First-principles data

Mn2TiSi in P4/mmm / r2SCAN / spontaneous magnetization 0.73 T / spin polarisation at the Fermi level -46 %
Sr4AgF10 in R-3m, no. 166 / r2SCAN / spontaneous magnetization 0.050 T
IrPd8Pt2 in C2/m, no. 12 / r2SCAN / spontaneous magnetization 0.30 T / spin polarisation at the Fermi level -18 %
CsBaUCl6 in P-31c / r²SCAN+U / spontaneous magnetization 0.094 T
GdNiIn2 in Cmcm, no. 63 / r2SCAN / spontaneous magnetization 1.03 T / spin polarisation at the Fermi level -31 %
Mn3Si5 in P-4n2 / r2SCAN / spontaneous magnetization 0.12 T / spin polarisation at the Fermi level -100 %
Ba7Ru4O15Br2 in R-3m, no. 166 / r2SCAN / spontaneous magnetization 0.045 T / spin polarisation at the Fermi level 100 %
Sc5MgIn2 in Amm2, no. 38 / r2SCAN / spontaneous magnetization 0.16 T / spin polarisation at the Fermi level 61 %
RbNiNp2S4 in Cmcm, no. 63 / r2SCAN / spontaneous magnetization 0.43 T / spin polarisation at the Fermi level 100 %
LiTl2PuF6 in Pmmn, no. 59 / r²SCAN+U / spontaneous magnetization 0.33 T
ScHf2NbCo8 in R3m, no. 160 / r2SCAN / spontaneous magnetization 0.62 T / spin polarisation at the Fermi level 18 %
In3PaBr7 in Cm / r²SCAN+rVV10 / spontaneous magnetization 0.030 T
NaPu2Cl6 in P42/mnm / r²SCAN+rVV10 / spontaneous magnetization 0.48 T
ZrTa4Ru5 in P4/mmm, no. 123 / r2SCAN / spontaneous magnetization 0.017 T / spin polarisation at the Fermi level 26 %
Cs2PaSe3 in Cmcm, no. 63 / r²SCAN+rVV10 / spontaneous magnetization 0.048 T
Zr3CoN in Cmcm, no. 63 / r2SCAN / spontaneous magnetization 0.11 T / spin polarisation at the Fermi level 7 %
AmMg2FeH8 in P-3m1 / r2SCAN / spontaneous magnetization 0.76 T / spin polarisation at the Fermi level 100 %
Co3Rh2Pt2 in C2/m, no. 12 / r2SCAN / spontaneous magnetization 1.05 T / spin polarisation at the Fermi level -51 %
Ce5Si3 in P63/mcm / r2SCAN / spontaneous magnetization 0.42 T / spin polarisation at the Fermi level 77 %
MnTi4Se8 in F-43m, no. 216 / r2SCAN / spontaneous magnetization 0.28 T / spin polarisation at the Fermi level 97 %
Mg2CrSbO6 in P21/m / r²SCAN+U / spontaneous magnetization 0.34 T
K3Na2ZnF9 in P-3m1, no. 164 / r2SCAN / spontaneous magnetization 0.11 T / spin polarisation at the Fermi level -100 %
CaCuPuSe3 in Cmcm, no. 63 / r2SCAN / spontaneous magnetization 0.40 T
V3Fe in P4/mmm, no. 123 / r2SCAN / spontaneous magnetization 0.072 T / spin polarisation at the Fermi level 23 %
(NH4)2NbCl6 in Fm-3m, no. 225 / r²SCAN+rVV10 / spontaneous magnetization 0.049 T
Fe2RhSi in P4mm, no. 99 / r2SCAN / spontaneous magnetization 1.24 T / spin polarisation at the Fermi level 39 %
YMn7O12 in Im-3 / r2SCAN / spontaneous magnetization 1.61 T / spin polarisation at the Fermi level 100 %
NaEu2Te3 in C2/c, no. 15 / r²SCAN+rVV10 / spontaneous magnetization 0.76 T / spin polarisation at the Fermi level 100 %
Ta3V(PO4)6 in P1 / r²SCAN+U / spontaneous magnetization 0.049 T
RbNaNpF6 in P-31c, no. 163 / r²SCAN+U / spontaneous magnetization 0.19 T
TlNp(SO4)2 in C2/m, no. 12 / r2SCAN / spontaneous magnetization 0.24 T
Nb6MoCr in I4/mmm, no. 139 / r2SCAN / spontaneous magnetization 0.096 T / spin polarisation at the Fermi level -24 %